Simulation summary

GGA-PBEsol run on calcite CaCO₃ in R3̄c, No. 167 finished: lattice parameter a = 5.007 Å, c = 16.86 Å, density ρ = 2.725 g cm⁻³, mean distance to the closest neighbouring atom = 1.506 Å [measured: a = 4.989, c = 17.08 Å (calcite, X-ray powder diffraction), density 2.71 g/cm³ (calcite, at STP)]
PET-OMat-S (machine-learned potential) run on TaRuRhCu in P4mm, No. 99 finished: lowest ω_opt(Γ) (< 0 if imaginary) = 96.77 cm-1
r²SCAN run on CaCdF4 in R-3m finished: V/N = 13.2 Å³ per atom
r²SCAN run on LiNbB4 in P6/mmm finished: formation energy from the elements = -0.52 eV atom⁻¹
r²SCAN run on SrCd₂O₃ in R3m, No. 160 finished: magnetic moment = 0.00 μB per atom
r²SCAN run on Sc(CN₂)Cl in Pmma, No. 51 finished: density ρ = 2.35 g cm⁻³, energy relative to competing phases = 45 meV per atom, cohesive energy per atom = 5.74 eV atom⁻¹
at 0 K, the Pockels tensor run on elpasolite Cs2NaBiF6 in Fm-3m finished: largest component of the clamped Pockels tensor = 0.00 pm/V, maximum clamped EO figure of merit n³r/εr (εr in the field direction) = 0.00 pm/V, clamped Pockels figure of merit n³r maximised over direction = 0.0 pm/V
r²SCAN run on NdMnGe3 in Cm (remark: 4f moments left out) finished: largest atomic magnetic moment = 2.69 Bohr magnetons, magnetisation μ0M = 0.00 T, Fermi-level spin polarization magnitude = 0.0 %, energy advantage of parallel spin alignment over the best alternative arrangement = -15 meV per magnetic atom